Simulation summary

hexagonal Ga3InSe4 [No. 186]
functional: r2SCAN+rVV10
conduction-band density-of-states effective mass: 0.14 m₀
effective density of states for electrons at T = 300 K: 1.3e+18 per cm³
E_CB2 − E_CB1: 0.25 eV
effective mass of holes: 0.38 m₀
m_h* (DOS): 0.83 m₀
effective density of states for holes at T = 300 K: 1.9e+19 per cm³

monoclinic B2O6Te [No. 14]
functional: r2SCAN
conduction-band density-of-states effective mass: 1.6 m₀
effective density of states for electrons at T = 300 K: 5.1e+19 per cm³
E_CB2 − E_CB1: 0.00 eV
effective mass of holes: 24 m₀
m_h* (DOS): 21 m₀
effective density of states for holes at T = 300 K: 2.4e+21 per cm³